{"formula": "hexagonal Zr2Zn", "sg": "P6_3/mmc", "xc": "MACE-MPA-0 (machine-learned potential)", "lowest zone-centre optic mode frequency (negative when imaginary) [cm-1]": 50.39}
{"formula": "orthorhombic Sc2SnSe4", "sg": "Cmcm", "xc": "r2SCAN", "hole effective mass along the a axis [m₀]": 0.36, "hole eff. mass (b direction) [m₀]": 0.43, "effective hole mass along the crystallographic c axis [m₀]": 1.8}
{"formula": "tetragonal K2NaCdF6(100) slab", "sg": "I4/m", "case": "film thickness 6.0 Å", "xc": "r2SCAN+SOC", "work function Φ [eV]": 7.95}
{"formula": "BiRhSe", "sg": "Pbca", "xc": "r2SCAN+rVV10", "average volume per atom [Å^3/atom]": 21.4}
{"formula": "monoclinic Ga4OSe4", "sg": "Cm", "xc": "r2SCAN", "calculated smallest valence-to-conduction band separation at the same k-point [eV]": 1.94}
{"formula": "monoclinic MnSc2S4", "sg": "C2/m", "xc": "r2SCAN shifted to the HSE06 gap", "RI at 589 nm (vibration direction 25° from a)": 2.86, "n (E ∥ b, λ = 589 nm)": 2.90, "principal refractive index at 589 nm (axis inclined 53° to c)": 3.03}
{"formula": "tetragonal Ti2CoAl3", "sg": "P4/mmm", "xc": "HSE06", "D(E) averaged from about 0.4 eV below to about 0.4 eV above EF [states/eV per atom]": 0.466}
{"formula": "trigonal SrSbTeO6", "sg": "P-31c", "xc": "r2SCAN", "shear modulus μ [GPa]": 38.7, "elastic modulus (E) [GPa]": 102, "lateral contraction ratio ν": 0.32, "D_calc [g/cm^3]": 5.30, "bulk modulus (K) [GPa]": 81.2, "universal anisotropy index A^U": 0.97}